| Crystal | Space group | Functional | HSE06 BTE mean free path Λ$_{50}$ at 50% thermal conductivity accumulation at 300 K [nm] | 4ph share of the total scattering rate of heat-carrying phonons at 300 K (HSE06 phonon BTE) [%] | HSE06 lattice thermal conductivity for 50 nm grains normalized to the bulk value at 300 K [%] |
|---|---|---|---|---|---|
| cubic TiV$_2$O$_4$ | #227 | DFT-HSE06 | 82.3 | 8.4 | 40.2 |